Simulation summary

We ran PBEsol on Hg2GeTe4 (I-42m) and found that its median optical transition energy E_med is 2.575 eV.
When CaAcAlS4 (P21/m) is calculated with r²SCAN, the electron effective mass for density of states calculations is 0.51 m₀, the conduction band effective density of states N_c at 300 K is 9e+18 cm⁻³, the spacing of the two lowest CBs is 1.05 eV, the hole mass is 0.87 m₀, the density-of-states mass m_d* for holes is 1.4 m₀ and the 300 K effective density of valence-band states N_V is 4.2e+19 cm⁻³.
We ran r²SCAN on Ca4Zn3F14 (P-62m, No. 189) and found that its powder SHG coefficient is 0.13 pm/V, its d_max for E(2ω) ∥ E(ω) is 0.18 pm/V and its Miller's rule coefficient Δ is 0.049 pm/V.
We ran r²SCAN with HSE06 band edges on a substitutional C impurity in 4H-Ge (crystallographic site 4e at (0, 0, 0.09), synthesis conditions most favoring the defect) and found that its formation energy in the 0 charge state with the Fermi level at the valence band maximum is 2.39 eV.
We ran PBEsol+SOC on SmAuO2 (R-3m, No. 166) and found that its electronic density of states near the Fermi level (within about 0.2 eV) is 1.276 states/eV per atom, its largest atomic spin magnetic moment is 4.999 μB and its max. abs. orbital moment on a single atom is 1.737 μB.
We ran r²SCAN+rVV10 on ScIBr2 (C2/m, No. 12) and found that its ρ is 4.15 g/cc, its energy above the lowest-energy combination of other phases is 5 meV atom⁻¹ and its crystal binding energy relative to isolated atoms is 3.91 eV per atom.
We ran r²SCAN+rVV10 on Y6BiAs4 (Cmcm, No. 63) and found that its plasma frequency is 2.03 eV, its rms band velocity at the Fermi level is 3.58 ×10⁵ m/s, its λ × ρ_0 is 46.4 ×10⁻¹⁶ Ω m², its lowest free-carrier plasma energy is 1.18 eV, its maximum plasma energy ħω_p is 2.43 eV and its electrical resistivity times electron mean free path (ρ·λ) for transport along the best axis is 33.4 ×10⁻¹⁶ Ω m².
We ran PBEsol+SOC on the (110) surface of IrCo4 (I4/m) (7.9 Å film) and found that its electronic density of states near the Fermi level (within about 0.2 eV) is 1.591 states/eV per atom, its largest atomic spin magnetic moment is 1.919 μB and its max. abs. orbital moment on a single atom is 0.124 μB.
We ran r²SCAN with HSE06 band edges on Al on Be's site in MgBeSn2P4 (I-4) (in the growth that favours it most) (remark: further charges may be stable) and found that its formation energy with the Fermi level at midgap is 0.03 eV.
When Si26C27P (F-43m) is calculated with r²SCAN, the E_form is -0.27 eV per atom.
We ran HSE06 on a Zn-site vacancy in CuZn3InS5 (P1, No. 1) (at (0.99, 0.4, 0.79), Wyckoff 1a) (remark: further charges may be stable) and found that its acceptor ionization energy (0/-) is 0.27 eV, its (0/-) acceptor level below the conduction band is 1.91 eV, its (-/2-) double acceptor level above the valence band is 0.68 eV and its (-/2-) double acceptor level below the conduction band is 1.50 eV.
When PbSnBeSe3 (P21/m, No. 11) is calculated with SevenNet-0 (machine-learned potential), the atomic volume is 27.6 A^3/atom.
When Ca3Ni2Pt7 (R-3m, No. 166) is calculated with r²SCAN, the 3d-projected local density of states at the Fermi level per eV per calcium atom is 0.11, the 3d-projected local density of states at the Fermi level per eV per nickel atom is 0.62 and the 5d-projected local density of states at the Fermi level per eV per platinum atom is 0.41.
When ScRh2Ga (Fm-3m, No. 225) is calculated with r²SCAN, the number of 3d electrons per scandium atom in filled states is 1.8, the centroid of the occupied Sc 3d PDOS (E_F = 0) is -3.03 eV, the number of 4d electrons per rhodium atom in filled states is 8.4, the centroid of the occupied Rh 4d PDOS (E_F = 0) is -3.00 eV, the number of 4s electrons per gallium atom in filled states is 1.2 and the centroid of the occupied Ga 4s PDOS (E_F = 0) is -7.42 eV.
We ran r²SCAN on ScPd2Cu2 (C2/m, No. 12) and found that its ε″ (interband, 0.5 eV) is 50, its ε″ (interband, 0.75 eV) is 35, its ε″ (interband, 1 eV) is 23, its ε″ (interband, 1.25 eV) is 18, its ε″ (interband, 1.5 eV) is 16 and its ε″ (interband, 2 eV) is 17.
We ran r²SCAN+rVV10 on C2H4Li2N2O6S (P21/c, No. 14) and found that its hydrostatic pressure coefficient of the energy gap is -3.3 meV/GPa, its calculated band gap volume deformation potential is 0.13 eV, its calculated volume deformation potential of the minimum direct band gap is 0.06 eV and its bulk modulus of elasticity is 38.8 GPa.
When YNi4ZnAl2 (R-3m, No. 166) is calculated with r²SCAN, the V_zz at the Y nucleus is -4.42 ×10²¹ V/m², the Y quadrupolar asymmetry parameter η_Q is 0.00, the V_zz at the Zn nucleus is -0.29 ×10²¹ V/m², the Zn quadrupolar asymmetry parameter η_Q is 0.00, the absolute value of the nuclear quadrupole coupling constant of zinc is 0.847 MHz and the max. NQR freq. (Zn) is 0.254 MHz.
We ran r²SCAN+rVV10 on PdSbSe4 (C2/m) and found that its E_form is -0.23 eV per atom.
When Ba4In2Te2Se5 (P4/mbm, No. 127) (calculated at 600 K) is calculated with r²SCAN+rVV10, the lattice thermal conductivity along the a axis is 0.55 W/mK, the LTC along the b-axis is 0.55 W/mK and the κ_ph ∥ c is 0.55 W/mK.
We ran r²SCAN+rVV10 on Y4NBr3Cl2 (C2/m, No. 12) and found that its number of 4d electrons per yttrium atom in filled states is 1.9, its centroid of the occupied Y 4d PDOS (E_F = 0) is -3.27 eV, its number of 2p electrons per nitrogen atom in filled states is 4.1, its centroid of the occupied N 2p PDOS (E_F = 0) is -4.48 eV, its number of 4p electrons per bromine atom in filled states is 5.3 and its centroid of the occupied Br 4p PDOS (E_F = 0) is -5.94 eV.
We ran r²SCAN on FeRh2Se4 (C2/m, No. 12) and found that its mean free path above which phonons carry half of the heat at 300 K (Boltzmann transport, r²SCAN) is 12.9 nm and its four-phonon (4ph) share of scattering among the phonons responsible for heat transport at 300 K from the Peierls–Boltzmann equation in r2SCAN is 9.7 %.
When antisite Sr on the Bi sublattice in Sr2Bi2O7 (Imma, No. 74) (Wyckoff 4d, x = 0.25, y = 0.25, z = 0.75) is calculated with r²SCAN with HSE06 band edges (remark: further charges may be stable), the number of unpaired electrons per defect of charge 0 is 1, the number of unpaired electrons per defect of charge -1 is 0.00 and the number of unpaired electrons per defect of charge -3 is 0.00.
As measured, undoped CaCl2 (Pnnm) has a band gap of 10.5 eV (single crystal, XPS and quantum yield). We ran HSE06 on a substitutional Y impurity at the Ca site in rutile-type CaCl2 (1 in every 8 substituted) and found that its calculated maximum gap around the Fermi energy is 5.458 eV, its calculated electronic gap between occupied and empty levels is 1.211 eV, its net μ_spin per cell is 1 μB and its largest atomic spin magnetic moment is 0.515 μB.
When Ti4GeC2Sb (P-6m2, No. 187) is calculated with r²SCAN, the E_form is -0.81 eV per atom.